First-principles data

According to r2SCAN with HSE06 band edges, Pb incorporated on the Bi sublattice (PbBi) in orthorhombic Bi2GeO5 [Cmc2_1] (at the chemical potential limit most favorable to the defect) (remark: further charges may be stable) has a formation energy with Fermi level in mid gap of 0.44 eV.
At the r²SCAN level, tetragonal intermetallic Ca2RhPt3Sn4 [P-4m2] shows a shear modulus of 22.2 GPa, a Young's modulus of 62.1 GPa, a Poisson ratio of 0.40, a density of 9.45 g/cm³, a hydrostatic bulk modulus of 94.0 GPa and a universal anisotropy index of 0.54.
According to r²SCAN, orthorhombic strontium copper chromium selenide (SrCuCrSe3) [Cmcm] has an electrons per atom (filled shells, Cu 3d) of 9.7, a band centre from the Fermi level (filled shells, Cu 3d) of -2.37 eV, an electrons per atom (filled shells, Cr 3d) of 4.7, a band centre from the Fermi level (filled shells, Cr 3d) of -2.60 eV, an electrons per atom (filled shells, Se 4p) of 5.0 and a band centre from the Fermi level (filled shells, Se 4p) of -3.33 eV.
At the r2SCAN+SOC level, monoclinic Cd2SeO6H2 [C2/c] shows a valence spin splitting of 0.00 meV, a valence spin splitting coefficient α of 0.00 eV Å, a conduction spin splitting of 0.00 meV and a conduction spin splitting coefficient α of 0.00 eV Å.
At the r²SCAN level, rhombohedral calcium yttrium rhodium oxide (Ca3YRhO6) [R-3c] shows a strongest infrared line of 403 cm-1, a strongest infrared line's intensity of 1440 km/mol, a total infrared intensity of 7453 km/mol and a highest polar longitudinal frequency of 638 cm-1.
At the HSE level, monoclinic Ga2Ba6I3Br [C2/m] shows a sizes of the largest moments within atomic spheres (Ga) of 0.42 μB.
At the r2SCAN with HSE06 band edges level, Ta on Zr's site in ZrF4 [P21/c] (remark: further charges may be stable) shows a unpaired electrons (charge +1) of 0.00 and a unpaired electrons (charge 0) of 1.
According to r2SCAN+rVV10 shifted to the HSE06 gap, monoclinic manganese thorium selenide (MnTh2Se5) [C2/c] has a refractive index at 589 nm (along b) of 3.18, a refractive index at 589 nm (nearly perpendicular to the bc plane) of 3.25 and a refractive index at 589 nm (at 9° from c) of 3.30.
At the r2SCAN with HSE06 band edges level, Ge on P's site in Ag2P3 [C2/m] (site 4i at 0.32 0 0.03) shows a transition level above valence band (0/-1) of 0.03 eV and a transition level below conduction band (0/-1) of 0.99 eV.
At the HSE level, the (11-20) surface of Zr4Sn2CN [P-3m1] (8.3 Å film) shows a density of states within about 0.2 eV of the Fermi level of 0.364 states/eV per atom.
According to r²SCAN, orthorhombic intermetallic Eu2RhCuIn4 [Amm2] has a magnetisation of 0.90 T and a spin polarisation at Fermi level of 41 %.
According to r2SCAN+rVV10, Pt(111) on KBr(110) (rock salt structure) (remark: this method failed a lab check: a work of adhesion's change between two substrates) has a work of separation of 0.60 J/m², a work of adhesion (at most twice the metal's surface energy) of 0.60 J/m² and a contact angle of 136 degrees.